Simulation summary

73.4SnO2-13.3Al2O3-13.3In2O3 glass (mol%) | r2SCAN with HSE06's shift (remark: a learned potential made the glass) | real part of the refractive index at 633 nm 2.006